Compound, Symmetry, Method, Cohesive energy [eV per atom]
MnP-type PdGe, -, r2SCAN+rVV10, 4.69
pyrite-type SiAs2, Pa-3, DFT-r2SCAN, 3.43